Crystal & Symmetry & System & Functional & Remark & Result & measured \\
\hline
F-43m CdSe(110) on P-4m2 AlInAs2(100) [zincblende (110)] & - & - & r²SCAN+rVV10 & - & work of separation W$_{sep}$ 1.43 J m⁻²; shortest interfacial contact distance 2.44 Å; interfacial dipole shift -0.132 eV & - \\
LaRhCuP2 & I-4m2 & - & r2SCAN & - & CIE L* 76; color coordinate a* 0.00; b* 7; CIELAB chroma 7 & - \\
Cr$_2$Ru$_3$Rh$_3$Zn$_4$ & Pmmm & 1:1 superlattice & MACE-MPA-0 (machine-learned potential) & - & bulk modulus 175 GPa & - \\
PtAgGa2 & Pmc21 & - & PBEsol & - & G$_H$ 40.28 GPa; modulus of elasticity (Hill average) 108.2 GPa; highest zone-center phonon frequency of the computed cell 222.6 cm⁻¹; Poisson's ratio (Hill) 0.344; v$_L$ (polycrystal) 3.885 km/s; S-wave velocity of the polycrystalline material 1.897 km/s & - \\
Ti$_4$O$_5$ & I4/m & (100) biaxial strain, ε = -1% & PBEsol & - & electronic density of states near the Fermi level (within about 0.2 eV) 0.454 states/eV per atom; strain energy per atom 2.106 meV per atom; mean in-plane stress (negative in compression) -2.547 GPa & - \\
PtB2 & Pmmn & - & HSE06 & - & electronic density of states near the Fermi level (within about 0.2 eV) 0.246 states/eV per atom & - \\
Tl$_2$BaNp$_3$O$_{12}$ & R$\bar{3}$m & - & r2SCAN & - & net spin magnetisation including spin-orbit coupling 0.91 μB per formula unit & - \\
Ti$_3$NiAl$_2$N & Fd$\bar{3}$m & - & PBEsol & - & phonon contribution to the resistivity at T = 300 K along the best-conducting axis 81.05 μΩ·cm; resistivity anisotropy ρ$_{max}$/ρ$_{min}$ 1.00; electron-phonon resistivity at 77 K in the Ziman approximation 6.69 μΩ·cm; temperature coefficient of resistivity (TCR) due to electron-phonon scattering at 300 K 0.420 % per K; Drude relaxation time at 300 K 23.6 fs; unscreened plasma energy ħω_p calculated with the PBEsol functional 1.60 eV & - \\
CoMnO4 & Pmc21 & at 300 K & r²SCAN+U+rVV10 & - & Λ$_{median}$ of heat-carrying phonons 91 nm; median speed of heat-carrying phonons 5.1 km/s; median τ$_{ph}$ (heat carriers) 16 ps & - \\
CaLa2Al & P4/mmm & - & r2SCAN & - & principal EFG component V$_{zz}$ at the Al site -1.92 ×10²¹ V/m²; abs(C$_Q$) for Al 6.79 MHz & - \\
Ru$_2$Co$_4$Ag & R3m & - & r2SCAN & - & electronic density of states near the Fermi level (within about 0.2 eV) 0.866 states/eV per atom; DOS spin polarization near E$_F$ -28.14 %; max. atomic spin moment m$_s$ 1.975 Bohr magnetons & - \\
YRu2RhC & P4/mmm & - & r2SCAN & - & ratio of absorption cross-section to particle volume for a small sphere suspended in water at wavelengths of 400 to 700 nm 11 μm²/μm³; ratio of absorption cross-section to particle volume for a small sphere suspended in water at wavelengths of 700 to 1350 nm 5.6 μm²/μm³ & - \\
VPd$_4$Ni$_3$Ge$_4$ & Amm2 & - & r2SCAN & - & electronic density of states near the Fermi level (within about 0.4 eV) 0.444 states/eV per atom; DOS spin polarization near E$_F$ -8.30 %; max. atomic spin moment m$_s$ 1.884 Bohr magnetons & - \\
CsGaBr$_4$ & Pnma & - & r2SCAN & - & calculated energy gap 4.0 eV & - \\
W$_3$TaN$_4$ & Pm & - & HISS+SOC & - & calculated energy gap 0.0 eV & - \\
Mg4IrPt2 & R-3m & - & r2SCAN & - & R(450 nm) 57 %; R(550 nm) 63 %; R(633 nm) 67 %; R(650 nm) 67 % & - \\
Ru$_2$Si$_3$ & Pbcn & - & HSE06 with spin–orbit coupling & - & σ/τ (undoped, 600 K) 0.00015 ×10¹⁸ per Ω m s; σ/τ (undoped, 900 K) 0.0089 ×10¹⁸ per Ω m s & - \\
Cu$_3$AsSe$_2$S$_2$ & C2 & n-type conduction & r²SCAN with spin–orbit coupling & The undoped crystal's own electrons and holes change the coefficient by 10 μV/K or more up to 10²⁰ per cm³ at 300 K, up to 10²¹ at 600 K and up to 10²¹ at 900 K, and the second set's often at heavier doping and lower temperature too. Those values, of which some even have their sign reversed, hang on the overlap, and on giving electrons and holes the same relaxation time. r2SCAN can close a real gap. HSE06 gives these bands a gap of 0.21 eV & Seebeck coefficient α for a doping density of 1e+18/cm³ at 900 K 49 μV/K; Seebeck coefficient α for a doping density of 1e+19/cm³ at 900 K 49 μV/K; Seebeck coefficient α for a doping density of 1e+20/cm³ at 900 K 43 μV/K; Seebeck coefficient α for a doping density of 1e+21/cm³ at 900 K -24 μV/K & - \\
Pb2Sn2SSe3 & Pmm2 & -1.5% uniaxial strain along [010] & PBEsol & - & lowest zone-centre optic mode frequency (negative when imaginary) -78.06 cm⁻¹ & - \\
YSc$_2$Pd$_4$In & R$\bar{3}$m & - & r2SCAN & - & DOS at E$_F$ 0.52 per eV per atom & - \\
Ba2MgS3 & Pnma & - & r²SCAN+rVV10 & - & E$_f$ -2.2 eV atom⁻¹ & - \\
TlBiTe2 & R3m & - & HSE06+D3 & - & calculated direct band gap 0.74 eV; mass density 8.32 g cm⁻³ & TlBiTe2 (rhombohedral, R-3m): density = 8.06 g/cm³ (experimental density) \\
TaPd & P4/nmm & +1.5% biaxial strain in the (001) plane & HSE06 & - & lowest zone-centre optic mode frequency (negative when imaginary) 135.8 cm⁻¹ & - \\
La2TcPt3Si4 & P-4m2 & - & r2SCAN & - & principal EFG component V$_{zz}$ at the La site 1.99 ×10²¹ V/m²; abs(C$_Q$) for La 9.89 MHz; highest pure quadrupole resonance frequency of lanthanum 2.11 MHz; asymmetry parameter η of the Tc EFG tensor 0.00 & - \\
amorphous SiN$_{1.333}$ & - & $\mathrm{Ti_{i}}$ defect, site-averaged & HSE06 & this method failed its lab check in oxides; a learned potential made the glass & E(3+/2+) - E$_{VBM}$ 1.00 eV; E$_{CBM}$ - E(3+/2+) 3.21 eV; E(2+/+) - E$_{VBM}$ 2.18 eV; E$_{CBM}$ - E(2+/+) 2.03 eV; E(+/0) - E$_{VBM}$ 2.32 eV; E$_{CBM}$ - E(+/0) 1.89 eV & - \\
SSe$_2$ & P4$_1$2$_1$2 & - & PBEsol & - & calculated energy gap 0.4 eV & - \\
B-type Y$_2$O$_3$ & - & $\mathrm{Y_{i}}$ defect & HSE06 & - & E(3+/2+) - E$_{VBM}$ 4.59 eV; E$_{CBM}$ - E(3+/2+) 1.02 eV; E(2+/+) - E$_{VBM}$ 5.01 eV; E$_{CBM}$ - E(2+/+) 0.59 eV; E(+/-) - E$_{VBM}$ 5.36 eV; E$_{CBM}$ - E(+/-) 0.25 eV & - \\
amorphous germanium-selenium-sulfur (22 at.% Ge, 63 at.% Se and 15 at.% S) & - & - & r²SCAN+rVV10 & a learned potential made the glass & ρ 3.837 g cm⁻³; elastic modulus 11.901 GPa; mean coordination number ⟨r⟩ 2.440; bond length averaged over all bonds 2.339 Å; energy of formation -0.131 eV atom⁻¹ & - \\
cubic CsPbCl$_3$ & Pm$\bar{3}$m & - & BEEF-vdW & - & bulk modulus 22 GPa & bulk modulus = 20.5 GPa (cubic perovskite, single crystal, 323 K, adiabatic, Hill average from single-crystal elastic constants, ultrasonic pulse) \\
CaNi & R$\bar{3}$m & - & r²SCAN+rVV10 & - & ε$_2$^inter(0.5 eV) 15; ε$_2$^inter(0.75 eV) 36; ε$_2$^inter(1 eV) 23; ε$_2$^inter(1.25 eV) 15; ε$_2$^inter(1.5 eV) 13; ε$_2$^inter(2 eV) 11 & - \\
RuS2 & P42/mnm & - & HSE12s & - & lowest zone-centre optic mode frequency (negative when imaginary) -38.49 cm⁻¹ & - \\
Sc$_2$PdCu & Fm$\bar{3}$m & - & HSE06 & - & cell volume per atom 18 Å³/atom & - \\